r²SCAN gives TaNbVMo [Imm2] an E_above_hull of 77 meV atom⁻¹, a cohesion energy of 6.24 eV per atom, a DOS(EF) of 0.96 per eV per atom, a γ_band of 9.08 mJ/(mol K²), a mass per unit volume of 10.73 g/cm3 and a formation energy with SOC of -0.076 eV per atom. r²SCAN gives ScZr2Mn [I4/mmm, #139] an E_above_hull of 103 meV atom⁻¹, a cohesion energy of 4.63 eV per atom, a DOS(EF) of 1.05 per eV per atom, a γ_band of 9.92 mJ/(mol K²) and a mass per unit volume of 5.49 g/cm3. r²SCAN gives MgMnB4 [Pbam, #55] an E_above_hull of 0.0 meV atom⁻¹, a cohesion energy of 5.25 eV per atom, a DOS(EF) of 0.11 per eV per atom, a γ_band of 1.50 mJ/(mol K²) and a mass per unit volume of 3.90 g/cm3. r²SCAN gives Co2AlSi [P4/mmm, #123] an E_above_hull of 9 meV atom⁻¹, a cohesion energy of 4.94 eV per atom, a DOS(EF) of 0.24 per eV per atom, a γ_band of 2.28 mJ/(mol K²) and a mass per unit volume of 6.64 g/cm3. r²SCAN gives WPt14Cu [P4/mmm, #123] an E_above_hull of 25 meV atom⁻¹, a cohesion energy of 5.84 eV per atom, a DOS(EF) of 1.09 per eV per atom, a γ_band of 41.3 mJ/(mol K²), a mass per unit volume of 20.5 g/cm3 and a formation energy with SOC of -0.120 eV per atom. r²SCAN gives Ni2Sn2Sb [P21/m] an E_above_hull of 145 meV atom⁻¹, a cohesion energy of 3.73 eV per atom, a DOS(EF) of 0.40 per eV per atom, a γ_band of 4.70 mJ/(mol K²), a mass per unit volume of 8.41 g/cm3 and a formation energy with SOC of -0.053 eV per atom. r²SCAN gives MgNiAl [Pnma] an E_above_hull of 135 meV atom⁻¹, a cohesion energy of 3.63 eV per atom, a DOS(EF) of 0.42 per eV per atom, a γ_band of 2.94 mJ/(mol K²) and a mass per unit volume of 4.05 g/cm3. r²SCAN gives Ca4InGa2 [R-3m, #166] an E_above_hull of 92 meV atom⁻¹, a cohesion energy of 2.76 eV per atom, a DOS(EF) of 0.42 per eV per atom, a γ_band of 7.00 mJ/(mol K²) and a mass per unit volume of 3.42 g/cm3. r²SCAN gives Ho4Zn5Ge6 [Cmc21, #36] an E_above_hull of 0.0 meV atom⁻¹, a DOS(EF) of 0.08 per eV per atom, a γ_band of 2.7 mJ/(mol K²) and a mass per unit volume of 8.06 g/cm3. r²SCAN predicts that CaPdCd [Pnma, #62] has an E_above_hull of 0.0 meV atom⁻¹, a cohesion energy of 3.05 eV per atom, a DOS(EF) of 0.40 per eV per atom, a γ_band of 2.85 mJ/(mol K²) and a mass per unit volume of 6.42 g/cm3. r²SCAN predicts that Mg4Pt2In3 [C2/m, #12] has an E_above_hull of 58 meV atom⁻¹, a cohesion energy of 3.34 eV per atom, a DOS(EF) of 0.25 per eV per atom, a γ_band of 5.40 mJ/(mol K²), a mass per unit volume of 7.66 g/cm3 and a formation energy with SOC of -0.505 eV per atom. r²SCAN gives Sc4SiSb [C2/c, #15] an E_above_hull of 111 meV atom⁻¹, a cohesion energy of 4.59 eV per atom, a DOS(EF) of 0.76 per eV per atom, a γ_band of 10.74 mJ/(mol K²), a mass per unit volume of 4.19 g/cm3 and a formation energy with SOC of -0.698 eV per atom. r2SCAN+rVV10 gives Ac2BiI2 [R-3m, #166] an E_above_hull of 4 meV atom⁻¹, a cohesion energy of 4.13 eV per atom, a DOS(EF) of 0.34 per eV per atom, a γ_band of 4.00 mJ/(mol K²), a mass per unit volume of 7.00 g/cm3 and a formation energy with SOC of -1.485 eV per atom. r²SCAN gives Sr3ScTi2O9 [P-3m1, #164] an E_above_hull of 38 meV atom⁻¹, a cohesion energy of 6.28 eV per atom, a DOS(EF) of 0.28 per eV per atom, a γ_band of 10.1 mJ/(mol K²) and a mass per unit volume of 4.83 g/cm3. r²SCAN gives NaAu4Ga2 [P21/c, #14] an E_above_hull of 0.0 meV atom⁻¹, a cohesion energy of 3.22 eV per atom, a DOS(EF) of 0.20 per eV per atom, a γ_band of 3.36 mJ/(mol K²), a mass per unit volume of 12.31 g/cm3 and a formation energy with SOC of -0.305 eV per atom. r2SCAN+rVV10 predicts that RaCrS2 [P4/nmm, #129] has an E_above_hull of 0.0 meV atom⁻¹, a cohesion energy of 4.51 eV per atom, a DOS(EF) of 0.10 per eV per atom, a γ_band of 0.92 mJ/(mol K²), a mass per unit volume of 5.67 g/cm3 and a formation energy with SOC of -1.618 eV per atom.